{"formula": "CaZnHf₂O₆", "sg": "R-3, rhombohedral", "case": "partner: Ru(0001)", "xc": "r²SCAN with HSE06's edges", "Schottky barrier for electrons against Ru(0001) by r2SCAN with HSE06's edges [eV]": 2.87, "Schottky barrier for holes against Ru(0001) by r2SCAN with HSE06's edges [eV]": 2.91}